Computed values

KSmTe2 (space group R-3m, No. 166) was studied in r2SCAN with spin–orbit coupling, where its undoped thermopower S at 600 K with relaxation time inversely proportional to the DOS equals 673 μV/K and its undoped thermopower S at 900 K with relaxation time inversely proportional to the DOS equals 385 μV/K.
BaSrCa2Sb2O (space group I4mm) was studied in r2SCAN and r2SCAN+rVV10, where its ωLO,max equals 342 1/cm.